Simulation summary

Al₃RuLa₃Si₂ [P6̄2m, hexagonal] was studied in r²SCAN, where its absorption cross section per particle volume (C_abs/V) for a small sphere immersed in water, 400 to 700 nm equals 9.6 μm²/μm³ and its absorption cross section per particle volume (C_abs/V) for a small sphere immersed in water, 700 to 1350 nm equals 3.8 μm²/μm³.
Pa₂OBr₈ [Immm, orthorhombic] was studied in r2SCAN+rVV10, where its average Bader charge of Pa equals 2.56 e, its average Bader charge of O equals -1.13 e and its average Bader charge of Br equals -0.50 e.
Within r²SCAN, IrCoZrHf [F4̄3m, cubic] (remark: metallic, and in good metals electrons carry most of the heat) is found to have a bulk-to-shear modulus ratio of 2.40, a P-wave velocity VP of 4.67 km/s, a shear-wave speed cs of 2.42 km/s, an average elastic wave velocity vm of 2.70 km/s, a Debye temperature of 313 K and a glass limit of κ_lat of 0.80 W/mK.
Within r²SCAN, Al₃NiY₁₀ [P6₃/mmc, hexagonal] is found to have a formation energy from the elements of -0.28 eV/atom.
Within r2SCAN+rVV10, Eu2AsI [R-3m] is found to have a Bader volume averaged over Eu sites of 22.1 Å³, a Bader volume averaged over As sites of 39.3 Å³ and a Bader volume averaged over I sites of 45.9 Å³.
Within r2SCAN+rVV10 with HSE06 band edges, a silver vacancy in GaMg₂AgTe₄ [I4̄2m, tetragonal] (under the most favorable growth conditions for the defect) (remark: further charges may be stable) is found to have a defect formation enthalpy with the Fermi energy at midgap of 0.20 eV.
Sr2NiPt3Sb4 [P-4m2] was studied in r²SCAN, where its mean atomic volume equals 22.9 A^3/atom.
Within HSE06, a (0 0 1)-oriented SmKF₄ surface [Pnma, orthorhombic] (K-terminated, with F beneath, from the bulk band edges) (remark: 4f levels left out) is found to have a surface electron affinity of -1.45 eV.
GaPt₄Si [P4/mmm, tetragonal] was studied in r²SCAN, where its calculated VBM–CBM gap equals 0.00 eV.
MgCd₄S₄Se [R3m, rhombohedral] was studied in PBEsol, where its orientationally averaged effective hole mass (harmonic average) equals 0.349 m0, its G_VRH equals 17.16 GPa, its Young's modulus (Voigt–Reuss–Hill average) equals 46.88 GPa, its elastic constant C11 equals 86.94 GPa and its elastic constant C12 equals 46.62 GPa.
Ba₂AsS₃Cl [Pnma, orthorhombic] was studied in r2SCAN+rVV10, where its E above hull equals 0.0 meV per atom, its cohesive energy per atom equals 4.44 eV/atom and its ρ equals 4.11 g/cm^3.
A tin–scandium defect pair (Sn(Hf)–Sc(Hf)) in monoclinic HfO₂ was studied in r²SCAN, where its ΔE relative to the closest pair (lowest found, q = -1, d = 4.54 Å) equals 0.02 eV.
CaGe₄O₉ [C2, monoclinic] was studied in r²SCAN, where its maximum longitudinal piezoelectric stress coefficient equals 1.25 C/m², its maximum d33 over all directions equals 12.0 pC/N, its largest shear piezoelectric modulus d equals 25.4 pC/N, its magnitude of the hydrostatic piezoelectric coefficient dh equals 5.9 pC/N, its longitudinal g_max equals 102 mV m/N and its max. coupling kt² equals 8.2 %.
K4Ba4As3P [P-43m] was studied in r²SCAN, where its calculated VBM–CBM gap equals 1.33 eV.
Magnesium on the sodium site in DyNa₃Cl₆ [P2₁/c, monoclinic] (at (0, 0, 0) on Wyckoff site 2a, growth optimized to form this defect) was studied in r2SCAN+rVV10 with HSE06 band edges (remark: further charges may be stable), where its E_form at the VBM (q = +1) equals -4.36 eV, its E_form at the VBM (q = 0) equals 1.00 eV and its E_form at the VBM (q = -1) equals 8.00 eV.
Within r²SCAN, TiNH [F4̄3m, cubic] (same cell size and shape as ZrNH) is found to have a calculated Eg (direct) of 0.776 eV.